First-principles data

Compound & Space group & Theory & Result \\
\hline
trigonal intermetallic AgNiIn$_2$ & P3m1 & PBEsol & unit cell volume (4 atoms) 74.42 Å³ \\
cubic intermetallic NbPt$_3$ & Pm$\bar{3}$m & r2SCAN & unit-cell volume 62.75 Å³; number of formula units Z 1 \\
monoclinic BiNbO$_3$Se & P2$_1$/m & PBE & cell volume V 241.2 Å³; number of formula units Z 2 \\
PbCd3Zn2Se6 & Cm & PET-OMat-S (machine-learned potential) & unit cell volume (Z = 2) 677.3 Å³ \\
YScPd & P-62m & PET-OMAD-S (machine-learned potential) & cell volume V (Z = 3) 199.3 Å³ \\
orthorhombic indium gallium arsenide In$_3$GaAs$_4$ & Amm2 & r²SCAN-L & conventional cell volume (16 atoms) 461.4 Å³ \\
rhombohedral N$_2$SiZn & R3m & PBE+D3(BJ) & unit cell volume (hexagonal axes) 126.6 Å³; number of atoms in the cell 12; volume per atom 10.55 Å³ \\
LaGa3 & C2/m & r2SCAN & unit cell volume (Z = 4) 344.7 Å³; volume per atom 21.54 Å³ \\
monoclinic HO$_8$Se$_2$TlU & P2$_1$/c & r2SCAN & unit cell volume 861.1 Å³; number of atoms in the cell 52; volume per atom 16.56 Å³ \\
rhombohedral CSiTi$_2$ & R$\bar{3}$m & PBEsol & cell volume V (hexagonal axes) 152.8 Å³; number of formula units Z 3 \\
orthorhombic titanium molybdenum nitride TiMoN$_2$ & Pmm2 & PET-OMat-S (machine-learned potential) & volume of the conventional unit cell 39.48 Å³; number of formula units Z 1 \\
rock salt BrLi & - & HSE06 & volume of the conventional unit cell (Z = 4) 164.6 Å³; volume per atom 20.58 Å³ \\